Compound; Symmetry; Theory; Remark; Magnetic moment [μB per formula unit]
cubic La2MnH6; Fm-3m; r2SCAN; -; 0.58
orthorhombic Ag2TeSe2; Cmc2_1; r²SCAN+rVV10; -; 0.00
CaHg2Zn2; I4/mmm; r2SCAN; -; 0.00
6-manganese tetraphosphide; -; r2SCAN; -; 0.00
trigonal TiVI6; P-31m; rVV10; not the ground state; 2.78
orthorhombic SrCaTi2O6; Amm2; HSE06; -; 0.00
ilmenite (iron(II) titanate); -; HSE06; -; 4.0
monoclinic NaAgFe2O4; P2_1; r²SCAN+U; -; 0.00
orthorhombic NaInTeSe; I2_12_12_1; r2SCAN; -; 0.00
tetragonal Mo8MnCoPt2Ni4; I4/mmm; BLYP; another spin order may be lower; 1.37
tetragonal Ca12Ga14O33; I-4; r2SCAN; -; 0.00
tetragonal RbIn4; I4/mmm; r2SCAN; -; 0.00
tetragonal MnRuPdSn; I-4m2; r2SCAN; -; 0.00
orthorhombic AuScGeO5; P2_12_12_1; r²SCAN+rVV10; -; 0.00
cubic HfZrFeCu; F-43m; r2SCAN; -; 0.31
Sc17Mo3TcO35F; P1; r2SCAN; the magnetic order is undecided; 0.00